Computed values

Ba2MgIn3 (Cm) by DFT-r2SCAN → interband imaginary permittivity ε″ at 3 eV 13, interband imaginary permittivity ε″ at 5 eV 3.5
La2NiPt3Al4 (P-4m2) by DFT-r2SCAN → interband imaginary permittivity ε″ at 3 eV 7.8, interband imaginary permittivity ε″ at 5 eV 7.5
CrFe (P4/nmm) by DFT-r2SCAN → interband imaginary permittivity ε″ at 0.5 eV 43, interband imaginary permittivity ε″ at 0.75 eV 49, interband imaginary permittivity ε″ at 1 eV 41, interband imaginary permittivity ε″ at 1.25 eV 33, interband imaginary permittivity ε″ at 1.5 eV 31, interband imaginary permittivity ε″ at 2 eV 30
La<sub>4</sub>ON<sub>3</sub> (Cmmm) by DFT-r2SCAN → interband imaginary permittivity ε″ at 3 eV 3.0, interband imaginary permittivity ε″ at 5 eV 4.4
Ti<sub>2</sub>IrPdCu<sub>2</sub>In<sub>2</sub> (P-4m2) by DFT-r2SCAN → interband imaginary permittivity ε″ at 3 eV 16, interband imaginary permittivity ε″ at 5 eV 9.3
Mg3Ga3Al (C2/m) by DFT-r2SCAN → interband imaginary permittivity ε″ at 0.5 eV 78, interband imaginary permittivity ε″ at 0.75 eV 57, interband imaginary permittivity ε″ at 1 eV 37, interband imaginary permittivity ε″ at 1.25 eV 33, interband imaginary permittivity ε″ at 1.5 eV 36, interband imaginary permittivity ε″ at 2 eV 38
CaZn<sub>2</sub> (P6/mmm) by DFT-r2SCAN → interband imaginary permittivity ε″ at 3 eV 4.6, interband imaginary permittivity ε″ at 5 eV 4.9
MoNi5Cu2 (I4/mmm) by DFT-r2SCAN → interband imaginary permittivity ε″ at 3 eV 17, interband imaginary permittivity ε″ at 5 eV 6.0
Heusler Ni<sub>2</sub>TaGa by DFT-r2SCAN → interband imaginary permittivity ε″ at 3 eV 15, interband imaginary permittivity ε″ at 5 eV 13
Y3Se2S2 (C2/m) by r²SCAN+rVV10 → interband imaginary permittivity ε″ at 3 eV 1.5, interband imaginary permittivity ε″ at 5 eV 6.0
MgMnZn<sub>4</sub> (F-43m) by DFT-r2SCAN → interband imaginary permittivity ε″ at 3 eV 16, interband imaginary permittivity ε″ at 5 eV 4.6
LaMnAgSi<sub>2</sub> (I-4m2) by DFT-r2SCAN → interband imaginary permittivity ε″ at 0.5 eV 10, interband imaginary permittivity ε″ at 0.75 eV 26, interband imaginary permittivity ε″ at 1 eV 23, interband imaginary permittivity ε″ at 1.25 eV 23, interband imaginary permittivity ε″ at 1.5 eV 17, interband imaginary permittivity ε″ at 2 eV 18
Pt<sub>2</sub>PdGa (Fmmm) by DFT-r2SCAN → interband imaginary permittivity ε″ at 0.5 eV 76, interband imaginary permittivity ε″ at 0.75 eV 47, interband imaginary permittivity ε″ at 1 eV 29, interband imaginary permittivity ε″ at 1.25 eV 27, interband imaginary permittivity ε″ at 1.5 eV 31, interband imaginary permittivity ε″ at 2 eV 36
MoCo<sub>2</sub>Zn (P4/mmm) by DFT-r2SCAN → interband imaginary permittivity ε″ at 0.5 eV 40, interband imaginary permittivity ε″ at 0.75 eV 29, interband imaginary permittivity ε″ at 1 eV 39, interband imaginary permittivity ε″ at 1.25 eV 34, interband imaginary permittivity ε″ at 1.5 eV 26, interband imaginary permittivity ε″ at 2 eV 29
CaY<sub>2</sub>Ga<sub>6</sub> (P6/mmm) by DFT-r2SCAN → interband imaginary permittivity ε″ at 3 eV 11, interband imaginary permittivity ε″ at 5 eV 9.0
HfCuIn (Cmcm) by DFT-r2SCAN → interband imaginary permittivity ε″ at 3 eV 17, interband imaginary permittivity ε″ at 5 eV 11
SrCaPd<sub>2</sub> (P4/mmm) by DFT-r2SCAN → interband imaginary permittivity ε″ at 0.5 eV 26, interband imaginary permittivity ε″ at 0.75 eV 36, interband imaginary permittivity ε″ at 1 eV 42, interband imaginary permittivity ε″ at 1.25 eV 34, interband imaginary permittivity ε″ at 1.5 eV 25, interband imaginary permittivity ε″ at 2 eV 11
Sc<sub>2</sub>Rh<sub>3</sub>Sn (P-3m1) by DFT-r2SCAN → interband imaginary permittivity ε″ at 3 eV 9.5, interband imaginary permittivity ε″ at 5 eV 14
tantalum trisulfide (C2/m) by r²SCAN+rVV10 → interband imaginary permittivity ε″ at 0.5 eV 2.1, interband imaginary permittivity ε″ at 0.75 eV 2.2, interband imaginary permittivity ε″ at 1 eV 1.6, interband imaginary permittivity ε″ at 1.25 eV 2.8, interband imaginary permittivity ε″ at 1.5 eV 3.2, interband imaginary permittivity ε″ at 2 eV 2.4
NiPdPt<sub>2</sub> (R-3m) by DFT-r2SCAN → interband imaginary permittivity ε″ at 0.5 eV 74, interband imaginary permittivity ε″ at 0.75 eV 80, interband imaginary permittivity ε″ at 1 eV 60, interband imaginary permittivity ε″ at 1.25 eV 34, interband imaginary permittivity ε″ at 1.5 eV 27, interband imaginary permittivity ε″ at 2 eV 21
Pr<sub>2</sub>Pd<sub>2</sub>In (P4/mbm) by DFT-r2SCAN → interband imaginary permittivity ε″ at 3 eV 13, interband imaginary permittivity ε″ at 5 eV 6.1
NbPd<sub>14</sub>Au (P4/mmm) by DFT-r2SCAN → interband imaginary permittivity ε″ at 3 eV 13, interband imaginary permittivity ε″ at 5 eV 5.6
KTl<sub>2</sub>IrBr<sub>8</sub> (P2/m) by r²SCAN+rVV10 → interband imaginary permittivity ε″ at 3 eV 2.2, interband imaginary permittivity ε″ at 5 eV 2.0
La<sub>2</sub>Pt<sub>9</sub>Al<sub>16</sub> (Immm) by DFT-r2SCAN → interband imaginary permittivity ε″ at 3 eV 12, interband imaginary permittivity ε″ at 5 eV 8.1
SrMg<sub>2</sub>Ag<sub>2</sub> (I4/mmm) by DFT-r2SCAN → interband imaginary permittivity ε″ at 3 eV 2.1, interband imaginary permittivity ε″ at 5 eV 2.7
HfTaPd6 (P63/mmc) by DFT-r2SCAN → interband imaginary permittivity ε″ at 3 eV 25, interband imaginary permittivity ε″ at 5 eV 10
La<sub>3</sub>Rh<sub>4</sub>Ge<sub>2</sub> (C2/m) by DFT-r2SCAN → interband imaginary permittivity ε″ at 0.5 eV 41, interband imaginary permittivity ε″ at 0.75 eV 33, interband imaginary permittivity ε″ at 1 eV 27, interband imaginary permittivity ε″ at 1.25 eV 28, interband imaginary permittivity ε″ at 1.5 eV 28, interband imaginary permittivity ε″ at 2 eV 22
SrPd2Al10 (Cmcm) by DFT-r2SCAN → interband imaginary permittivity ε″ at 3 eV 17, interband imaginary permittivity ε″ at 5 eV 5.1
Nb<sub>6</sub>PtAu (Pm-3) by DFT-r2SCAN → interband imaginary permittivity ε″ at 0.5 eV 121, interband imaginary permittivity ε″ at 0.75 eV 83, interband imaginary permittivity ε″ at 1 eV 67, interband imaginary permittivity ε″ at 1.25 eV 49, interband imaginary permittivity ε″ at 1.5 eV 45, interband imaginary permittivity ε″ at 2 eV 31
SrRuSb<sub>2</sub> (P4/nmm) by r²SCAN+rVV10 → interband imaginary permittivity ε″ at 0.5 eV 6.8, interband imaginary permittivity ε″ at 0.75 eV 12, interband imaginary permittivity ε″ at 1 eV 16, interband imaginary permittivity ε″ at 1.25 eV 23, interband imaginary permittivity ε″ at 1.5 eV 23, interband imaginary permittivity ε″ at 2 eV 11
InGa<sub>2</sub>Sn (P4/mmm) by DFT-r2SCAN → interband imaginary permittivity ε″ at 3 eV 6.0, interband imaginary permittivity ε″ at 5 eV 1.2
Heusler Cu<sub>2</sub>ZrIn by DFT-r2SCAN → interband imaginary permittivity ε″ at 0.5 eV 0.63, interband imaginary permittivity ε″ at 0.75 eV 4.0, interband imaginary permittivity ε″ at 1 eV 8.9, interband imaginary permittivity ε″ at 1.25 eV 13, interband imaginary permittivity ε″ at 1.5 eV 17, interband imaginary permittivity ε″ at 2 eV 16